formula; symmetry; case; method; remark; total spin magnetic moment of the cell [μB]; maximum local spin moment [μB]
Cs2ScTlI6; R-3; Se substituting for I, 1 in 18; PBEsol; -; 1; 0.293
brownmillerite C2A; -; Hg_Al (4-fold site), sublattice concentration 1/8; LDA; doubtful: the moment doesn't fit the electron count, so bands are partly filled on this k-mesh; 0.777; 0.091